BaMg(CO3)2 [R-3c], electrons
functional: HSE06+SOC
maximum PF/τ at 300 K with a Seebeck coefficient of at least 100 μV/K in magnitude: 6.2 ×10¹⁰ W/(m K² s)